Calculated properties

Compound	Space group	Functional	Remark	Result
AuCuAl	F-43m	DFT-LDA	-	unit cell volume 191.2 Å³; number of formula units Z 4
Bi2MoO6	Cmce, no. 64	MACE-MPA-0 (machine-learned potential)	-	unit cell volume (36 atoms) 508.0 Å³; volume per atom 14.11 Å³
mercury monoxide	P6_3mc, no. 186	optB86b-vdW	-	cell volume (4 atoms) 70.36 Å³
WBi	P3m1, no. 156	r2SCAN+rVV10	-	conventional cell volume (Z = 40) 2054 Å³
NbNi2	P6_3/mmc, no. 194	GGA-PBEsol	-	unit cell volume (Z = 4) 149.8 Å³
GaPO4	I-4	GGA-PBEsol	-	cell volume V 180.8 Å³; number of atoms in the cell 12; volume per atom 15.07 Å³
MgHg3SeTe3	Cm, no. 8	GGA-PBEsol	-	unit-cell volume 523.8 Å³; number of formula units Z 2; volume per atom 32.74 Å³
NaCoGe2O6	C2/m, no. 12	r²SCAN	-	unit cell volume (Z = 2) 236.0 Å³
La4CuO7	C2/m	r²SCAN	-	unit cell volume (Z = 2) 364.1 Å³
tantalum(V) chloride	C2/m, no. 12	r²SCAN	-	unit cell volume 2077 Å³; number of formula units Z 12; volume per atom 28.85 Å³
Na2AgI2Cl	Immm, no. 71	MACE-MPA-0 (machine-learned potential)	-	cell volume V 359.6 Å³; number of atoms in the cell 12; volume per atom 29.97 Å³
SrCaSe4	C2, no. 5	PET-OMat-S (machine-learned potential)	-	conventional cell volume 340.2 Å³; number of formula units Z 2
ilmenite NaBiO3	R-3	PBE+D3	-	cell volume V (hexagonal axes) 435.0 Å³; number of formula units Z 6
zinc-blende AlAs	F-43m	GFN1-xTB (tight binding)	-	unit cell volume (8 atoms) 173.6 Å³
ZrCd2Tl	P4/mmm, no. 123	r²SCAN	-	unit cell volume 86.80 Å³; number of formula units Z 1
LiAg3HfSe4	P-43m, no. 215	r2SCAN+rVV10	-	volume of the conventional unit cell 231.0 Å³; number of formula units Z 1
bct Si	I4/mmm	SevenNet-0 (machine-learned potential)	-	cell volume 170.7 Å³; number of atoms in the cell 8; volume per atom 21.34 Å³
Na2ThSb2	P-3m1, no. 164	MACE-MPA-0 (machine-learned potential)	-	cell volume V 159.3 Å³; number of atoms in the cell 5
Cd2SSe	I-42d	r²SCAN	-	unit cell volume (16 atoms) 432.8 Å³; volume per atom 27.05 Å³
MoRu3Co2	P-6m2	HISS	doubtful	unit cell volume (6 atoms) 82.62 Å³
In2BSb3	P-3m1	PET-OMat-S (machine-learned potential)	-	unit-cell volume (Z = 1) 150.7 Å³
AgBr2Cl5	P1, no. 1	r2SCAN+rVV10	-	volume of the unit cell (Z = 1) 211.0 Å³
RuPd3Ir2Si3	Amm2, no. 38	PET-OMat-S (machine-learned potential)	-	unit cell volume 258.4 Å³; number of formula units Z 2
Hf3P4	I-43d, no. 220	r2SCAN+rVV10	-	unit cell volume 475.7 Å³; number of atoms in the cell 28; volume per atom 16.99 Å³
BaBi3	P6_3/mmc, no. 194	r²SCAN	-	unit cell volume 303.4 Å³; number of atoms in the cell 8; volume per atom 37.92 Å³
CrTh(PO4)2	P-1	r2SCAN+U	-	cell volume (24 atoms) 281.5 Å³
BeCd3SeTe3	Amm2	HSE	-	conventional cell volume 482.9 Å³; number of formula units Z 2
BaPbTi2O6	I4mm, no. 107	GGA-PBE	-	volume of the conventional unit cell 281.2 Å³; number of atoms in the cell 20
ordered Cs0.9375Na0.0625Au	Fm-3m, no. 225	r²SCAN	-	unit-cell volume 4851 Å³; number of atoms in the cell 128
tungstia	P4/nmm, no. 129	PET-OMat-S (machine-learned potential)	-	conventional cell volume (8 atoms) 114.8 Å³
Mg2VAs2O9	I4cm, no. 108	PBE+U	-	cell volume 826.6 Å³; number of atoms in the cell 56; volume per atom 14.76 Å³
CaSc2Au3	P4/mmm, no. 123	WC	-	unit-cell volume (Z = 1) 121.3 Å³